DFT-r2SCAN gives La4Pd2In5 [P2/m] an EFG V_zz (Pd) of 14.5 ×10²¹ V/m², an electric field gradient asymmetry η at the palladium nucleus of 0.38, an absolute value of eQV_zz/h at the palladium nucleus of 232 MHz and a highest nuclear quadrupole resonance frequency of palladium of 67.7 MHz.